Formula, Symmetry, Functional, Result
HfPdPtAu, "F222, No. 22", HSE06, unit-cell volume (Z = 4) 265.0 Å³; volume per atom 16.56 Å³
ZrPI, P3m1, LDA, unit-cell volume 76.40 Å³; number of atoms in the cell 3